Q: What does DD-RSH-CAM give for H in an interstitial position (H_i) in cubic ordered InAs0.25P0.75 in P-43m, No. 215?
A: The donor level (+1/0) above E_v is 1.18 eV and the donor level (+1/0) below E_c is 0.00 eV.

Q: What does HSE06 give for Li at the Sr position (Li_Sr) in CaFe2O4-type In2O4Sr?
A: The transition level (+1/-1) above E_v is 1.08 eV and the transition level (+1/-1) below E_c is 2.40 eV.